r²SCAN run on Sr2Pd3 [Immm] finished: cell volume V (10 atoms) = 233.4 Å³